Calculated properties

[r²SCAN] chalcopyrite silver indium ditelluride: computed band gap = 0.5 eV [measured: band gap = 0.96 eV (chalcopyrite)]
[HSE] Cs3LiV2Cl9 (space group C2/m, No. 12): computed band gap = 0.6 eV
[r²SCAN] KNa2RhF8 (space group P2/m, No. 10): computed band gap = 0.0 eV
[HSE] phosphorus dioxide fluoride (PO2F) (space group P212121, No. 19): computed band gap = 7.8 eV